formula	symmetry	functional	remark	result
C8H4Cr2S8P2	Cmce, no. 64	r²SCAN+rVV10	-	conventional cell volume 1946 Å³; number of formula units Z 4
C5H5N5	P2_1/c, no. 14	r²SCAN+rVV10	-	cell volume 559.8 Å³; number of atoms in the cell 60; volume per atom 9.330 Å³
SrSn3S4	R3m, no. 160	DFT (r2SCAN)	-	conventional cell volume (hexagonal axes, 24 atoms) 658.6 Å³
BaAg2HfS4	I222, no. 23	PET-OMat-S+D3(BJ) (machine-learned potential)	-	conventional cell volume (Z = 2) 390.8 Å³
GdY3Ga4O12	Pm	DFT (PBEsol)	-	conventional cell volume 219.7 Å³; number of atoms in the cell 20
cubic CaSiO3 perovskite	-	DFT (r2SCAN)	-	volume of the conventional unit cell 45.53 Å³; number of atoms in the cell 5
Ir2Co3	Immm	CHGNet 0.3.0 (machine-learned potential)	-	cell volume 123.0 Å³; number of formula units Z 2; volume per atom 12.30 Å³
ScBr3Cl6	R-3	r²SCAN+rVV10	-	unit cell volume (hexagonal axes) 941.1 Å³; number of atoms in the cell 30
CaO2	Pa-3	DFT (r2SCAN)	-	unit cell volume (12 atoms) 158.5 Å³
Ti5Ga2As	Amm2, no. 38	DFT (r2SCAN)	-	unit-cell volume (32 atoms) 515.2 Å³
La2AsTe	P4/mmm, no. 123	r²SCAN+SOC	-	unit cell volume (Z = 1) 127.8 Å³
BiSbSe3	R3m, no. 160	DFT (LDA)	-	unit cell volume (hexagonal axes, 15 atoms) 378.9 Å³; volume per atom 25.26 Å³
ScTi2B6	P6/mmm, no. 191	DFT (PBEsol)	-	cell volume (Z = 2) 158.7 Å³
Al3NP2	Imm2, no. 44	MACE-MPA-0 (machine-learned potential)	-	unit cell volume (12 atoms) 200.9 Å³
Pb3HfZr2O9	Cmmm	DFT (r2SCAN)	-	unit cell volume (30 atoms) 428.7 Å³; volume per atom 14.29 Å³
Sn5S2Se3	R-3m, no. 166	PET-OMAD-S (machine-learned potential)	-	cell volume V (hexagonal axes) 755.6 Å³; number of formula units Z 3
CdRuPdIn	F-43m, no. 216	hybrid DFT (HSE06)	-	cell volume 265.8 Å³; number of formula units Z 4
ordered Na0.25Li0.75Cl	P-43m, no. 215	DFT (PBE)	-	unit cell volume (8 atoms) 185.4 Å³
Ti3Rh	Cmcm, no. 63	DFT (LDA)	-	volume of the unit cell (16 atoms) 234.8 Å³; volume per atom 14.67 Å³
Ti3Ni3Si2Ge	P-6	DFT (r2SCAN)	-	unit cell volume 118.9 Å³; number of formula units Z 1
FeCo2Pt3	P4/mmm, no. 123	DFT (PBEsol)	-	unit cell volume (6 atoms) 78.47 Å³
SrZrPt	F-43m, no. 216	DFT (r2SCAN)	-	unit cell volume 322.7 Å³; number of atoms in the cell 12; volume per atom 26.89 Å³
NbWS4	P-3m1	GFN1-xTB (tight binding)	doubtful: it relaxed to a cell whose proportions differ from the given one's by over 8%	volume of the unit cell 200.5 Å³; number of atoms in the cell 12
Hf3Zr3Al6C10	P3m1	PET-OMat-S (machine-learned potential)	-	conventional cell volume 266.9 Å³; number of formula units Z 1; volume per atom 12.13 Å³
LaAlO3	P2_1/m, no. 11	DFT (r2SCAN)	-	volume of the unit cell (Z = 2) 140.6 Å³
cubic perovskite NaMgF3	-	PBE+D3(BJ)	-	unit cell volume 60.45 Å³; number of formula units Z 1
Be8HgCd7Si16As32	I-4, no. 82	r²SCANh	-	unit-cell volume 2720 Å³; number of formula units Z 2
ThCr2Si2-type BaCu2S2	-	DFT (PBEsol)	-	cell volume V 182.9 Å³; number of atoms in the cell 10
ZnGa2O2	Pbca	DFT (r2SCAN)	-	unit cell volume (Z = 4) 325.6 Å³
Ge2Sn3SiN8	C2, no. 5	SevenNet-l3i5 (machine-learned potential)	-	unit cell volume 370.9 Å³; number of formula units Z 2
K2NiS2	I4/mmm, no. 139	r²SCAN+rVV10	-	unit cell volume (Z = 2) 300.9 Å³
InGaO3	I4/mcm, no. 140	DFT (r2SCAN)	-	unit cell volume 216.1 Å³; number of formula units Z 4